DFT results

MgO [Fm-3m] was studied in HSE06+BSE, where its n at 589 nm including e–h interaction equals 1.811. Experimentally, it has a refractive index of 1.74 (at 589 nm).

CaGa₂N₄Si [I4̄2m] was studied in HSE06+BSE, where its n at 589 nm including e–h interaction equals 2.397.